Within GGA-PBE, tetragonal WGeSi in I4mm, tetragonal is found to have a unit cell volume (Z = 2) of 87.45 Å³.
SrFe2Se4 in I4/m was studied in GGA-PBEsol, where its unit cell volume equals 296.6 Å³, its number of atoms in the cell equals 14 and its volume per atom equals 21.18 Å³.
monoclinic ruthenium cobalt nickel silicide (RuCo<sub>2</sub>NiSi<sub>8</sub>) in Cm, monoclinic was studied in GFN1-xTB (tight binding), where its unit cell volume (Z = 2) equals 352.9 Å³.
LiNbO3 in R3m was studied in mBEEF, where its cell volume (hexagonal axes) equals 186.8 Å³, its number of formula units Z equals 3 and its volume per atom equals 12.46 Å³.